{"formula": "tetragonal Cd5SSe4", "sg": "I4/mmm, no. 139", "xc": "GGA-PBEsol", "volume of the unit cell [Å³]": 438.3, "number of atoms in the cell": 20}
{"formula": "CoGaS3", "sg": "R3m", "xc": "r²SCAN+rVV10", "volume of the unit cell (hexagonal axes, Z = 3) [Å³]": 265.2}
{"formula": "TmAlO3 perovskite", "xc": "r²SCAN", "volume of the unit cell (Z = 4) [Å³]": 198.0}
{"formula": "Zr2AlC MAX phase", "sg": "P63/mmc", "xc": "r²SCAN", "volume of the unit cell (Z = 2) [Å³]": 139.1}
{"formula": "orthorhombic FeGeTe3", "sg": "Cmc21, no. 36", "xc": "r²SCAN+rVV10", "volume of the unit cell (20 atoms) [Å³]": 538.0}
{"formula": "monoclinic Mg2Cd3ZnO6", "sg": "C2, no. 5", "xc": "GGA-PBEsol", "volume of the unit cell (24 atoms) [Å³]": 405.8, "volume per atom [Å³]": 16.91}
{"formula": "orthorhombic In2GaAs3", "sg": "Imm2, no. 44", "xc": "GGA-PBE", "volume of the unit cell (12 atoms) [Å³]": 330.9}
{"formula": "tetragonal ScNbGa", "sg": "P4/nmm, no. 129", "xc": "r²SCAN", "volume of the unit cell (6 atoms) [Å³]": 116.3, "volume per atom [Å³]": 19.38}
{"formula": "tetragonal Sr2HfNbO6", "sg": "I4/m, no. 87", "xc": "GGA-PBEsol", "volume of the unit cell [Å³]": 263.6, "number of atoms in the cell": 20}
{"formula": "orthorhombic HgCoPu2O8", "sg": "Cmmm, no. 65", "xc": "r²SCAN+U", "volume of the unit cell [Å³]": 322.8, "number of formula units Z": 2}
{"formula": "MoAu3Zn2", "sg": "P4/mmm", "xc": "LDA", "volume of the unit cell (6 atoms) [Å³]": 90.74}
{"formula": "trigonal TiVMn3Fe4Si3", "sg": "P3m1, no. 156", "xc": "r²SCAN", "volume of the unit cell [Å³]": 132.0, "number of atoms in the cell": 12}
{"formula": "spinel cadmium aluminate", "xc": "HSE", "volume of the unit cell [Å³]": 585.8, "number of atoms in the cell": 56, "volume per atom [Å³]": 10.46}
{"formula": "rhombohedral Ba2SbCl", "sg": "R-3m, no. 166", "xc": "r²SCAN+rVV10", "volume of the unit cell (hexagonal axes, 12 atoms) [Å³]": 467.3, "volume per atom [Å³]": 38.94}
{"formula": "orthorhombic CoNiP", "sg": "Pnma, no. 62", "xc": "LDA", "volume of the unit cell (12 atoms) [Å³]": 122.8}
{"formula": "Hf5Zr3S4", "sg": "Cm", "xc": "optPBE-vdW", "volume of the unit cell [Å³]": 479.0, "number of formula units Z": 2}
{"formula": "trigonal Co3TiS5", "sg": "P-3m1, no. 164", "xc": "r²SCAN+rVV10", "volume of the unit cell [Å³]": 1077, "number of atoms in the cell": 72}
{"formula": "hexagonal Hf2CBi", "sg": "P63/mmc, no. 194", "xc": "TPSS", "volume of the unit cell (Z = 2) [Å³]": 144.8}
{"formula": "trigonal Mg2STe", "sg": "P3m1, no. 156", "xc": "PET-OMat-S (machine-learned potential)", "volume of the unit cell [Å³]": 113.4, "number of atoms in the cell": 4, "volume per atom [Å³]": 28.34}
{"formula": "3R-copper aluminum oxide", "xc": "LDA", "volume of the unit cell (hexagonal axes, 12 atoms) [Å³]": 115.3}
{"formula": "hexagonal HfMnGe", "sg": "P-62m, no. 189", "xc": "HSE12s", "volume of the unit cell (9 atoms) [Å³]": 157.9, "volume per atom [Å³]": 17.54}
{"formula": "hexagonal Mn2Ge", "sg": "P63/mmc, no. 194", "xc": "WC", "volume of the unit cell [Å³]": 73.44, "number of atoms in the cell": 6}
{"formula": "rhombohedral KBiScOsO6", "sg": "R3, no. 146", "xc": "HSE", "volume of the unit cell (hexagonal axes) [Å³]": 395.7, "number of atoms in the cell": 30}
{"formula": "orthorhombic Si2GeO6", "sg": "C222, no. 21", "xc": "GGA-PBE", "volume of the unit cell (Z = 2) [Å³]": 268.1}
{"formula": "W2MoS5Se", "sg": "Cm", "xc": "MACE-MPA-0+D3(BJ) (machine-learned potential)", "volume of the unit cell [Å³]": 325.7, "number of atoms in the cell": 18}
{"formula": "tetragonal Cs3MnI5", "sg": "I4/mcm, no. 140", "xc": "r²SCAN+U", "volume of the unit cell (36 atoms) [Å³]": 1770}
{"formula": "BaZn2GeAs", "sg": "I4mm", "xc": "SevenNet-0 (machine-learned potential)", "volume of the unit cell [Å³]": 231.8, "number of formula units Z": 2}
{"formula": "CuPt-ordered Ga2SbAs", "xc": "PET-OMAD-S (machine-learned potential)", "volume of the unit cell (hexagonal axes) [Å³]": 307.0, "number of formula units Z": 3}
{"formula": "monoclinic Sr2Ir3O8", "sg": "C2/m, no. 12", "xc": "r²SCAN", "volume of the unit cell [Å³]": 364.3, "number of formula units Z": 2, "volume per atom [Å³]": 14.01}
{"formula": "tetragonal MnAlZrO5", "sg": "P4mm, no. 99", "xc": "r²SCAN+U", "volume of the unit cell [Å³]": 102.6, "number of formula units Z": 1}
{"formula": "KAcO2", "sg": "R-3m", "xc": "HSE", "volume of the unit cell (hexagonal axes, Z = 3) [Å³]": 241.9, "volume per atom [Å³]": 20.16}
{"formula": "LaAu", "sg": "Pnma", "xc": "GGA-PBEsol", "volume of the unit cell [Å³]": 211.8, "number of atoms in the cell": 8}